compound & space group & system & method & remark & result \\
\hline
rock-salt SnAs & Fm-3m & - & PBEsol & - & mean density of states in a window of roughly ±0.2 eV centred on E$_F$ 0.319 states/eV per atom; mean magnitude of the group velocity on the Fermi surface 14.83 10⁵ m/s; isotropically averaged Drude plasma energy 8.916 eV; bulk resistivity × MFP, directional mean 9.248 10⁻¹⁶ Ω m² \\
hcp Re & P63/mmc & at 10 GPa & PBEsol & doubtful & mean magnitude of the group velocity on the Fermi surface 5.336 10⁵ m/s \\
potassium sodium chloride (K$_3$NaCl$_4$) & Pm$\bar{3}$m & - & PBEsol & - & mean atomic volume 28.5 Å³/atom \\
titanium aluminum antimonide (Ti$_2$AlSb$_3$) & P$\bar{4}$m2 & - & PBEsol with the coupling to phonons & - & γ 8.35 mJ/(mol K²) \\
nickel platinum oxide (NiPtO$_2$) & P6$_3$/mmc & - & r2SCAN & - & mean atomic volume 10.6 Å³/atom \\
thallium chromium chloride (TlCrCl$_3$) & C2/c & - & r²SCAN+U+rVV10 & - & largest local moment 3.40 μ_B; magnetization 0.00 T; energy of the lowest non-ferromagnetic order relative to the ferromagnetic state -38 meV per magnetic atom \\
vanadium phosphorus trisulfide & R$\bar{3}$ & - & r²SCAN+rVV10 & - & heat of formation -0.79 eV/atom \\
chalcopyrite zinc tin arsenide & - & - & PBEsol & without LO-TO splitting & maximum zone-center phonon frequency (no LO-TO splitting) 239 cm⁻¹ \\
MnFeScO4 & P4122, tetragonal & - & r2SCAN & - & theoretical bandgap energy 0.70 eV \\
bismuth thorium iodide (BiThI) & P4/nmm & - & r²SCAN+rVV10 & - & net spin moment 0.00 μB per atom \\
strontium cobalt oxide (SrCo$_3$O$_6$) & P$\bar{3}$1m & - & r2SCAN & the magnetic order is undecided & largest local moment 0.34 μ_B; magnetization 0.00 T; abs(P(E$_F$)) 0.0 %; energy of the lowest non-ferromagnetic order relative to the ferromagnetic state -1 meV per magnetic atom \\
GeSiC$_2$ & P$\bar{4}$m2 & - & PBEsol+D3(BJ) & - & heat of formation 0.03 eV/atom \\